Calculated properties

* L12 Pt₃Mn(311) slab, slab thickness = 4.7 Å: PBEsol+DMFT max. long-lived d moment (PM state) 4.092 Bohr magnetons, maximum instantaneous local moment of a d shell 4.178 Bohr magnetons
* orthorhombic NiMgO₂ [Pmmm], -4.5% strain along [001], no Poisson relaxation: PBEsol+DMFT max. long-lived d moment (PM state) 1.866 Bohr magnetons, maximum instantaneous local moment of a d shell 1.899 Bohr magnetons
* CoTe2 [P-3m1]: PBEsol+DMFT max. long-lived d moment (PM state) 0.074 Bohr magnetons, maximum instantaneous local moment of a d shell 1.327 Bohr magnetons, quasiparticle mass enhancement factor m*/m_b 1.169
* hexagonal VTa₃N₄ [P-6m2]: PBEsol+DMFT max. long-lived d moment (PM state) 0.000 Bohr magnetons, maximum instantaneous local moment of a d shell 1.684 Bohr magnetons, quasiparticle mass enhancement factor m*/m_b 1.113
* post-perovskite ferric oxide [Cmcm], +2.4% biaxial strain in (010), no Poisson relaxation: PBEsol+DMFT max. long-lived d moment (PM state) 4.763 Bohr magnetons, maximum instantaneous local moment of a d shell 4.785 Bohr magnetons
* tetragonal Zn₃FeLu₄ [P4/mmm]: PBEsol+DMFT max. long-lived d moment (PM state) 0.489 Bohr magnetons, maximum instantaneous local moment of a d shell 1.762 Bohr magnetons, quasiparticle mass enhancement factor m*/m_b 1.153
* B20 manganese monosilicide [P2₁3], ε_[001] = +1%, uniaxial: PBEsol+DMFT max. long-lived d moment (PM state) 0.653 Bohr magnetons, maximum instantaneous local moment of a d shell 1.961 Bohr magnetons, quasiparticle mass enhancement factor m*/m_b 1.805
* tetragonal Pd₁₂Mn₃Mo [P4/mmm], pressure: 6 GPa: PBEsol+DMFT max. long-lived d moment (PM state) 4.082 Bohr magnetons, maximum instantaneous local moment of a d shell 4.164 Bohr magnetons